Calculated properties

Q: What does AM05 give for Mo2AlN (P-6m2)?
A: The density of states within about 0.4 eV of the Fermi level is 0.670 states/eV per atom.

Q: What does r2SCAN give for LaPd2F11 (I4/mcm) (remark: has imaginary modes)?
A: The most imaginary phonon frequency is -63 cm-1, the highest phonon frequency is 691 cm-1 and the highest longitudinal phonon frequency at gamma is 690 cm-1.